Calculated properties

rocksalt CoO [Fm-3m] by revTPSS => spin moment per Co atom 2.42 μ_B [measured: ordered moment = 3.7 μB (rock salt, for Co)]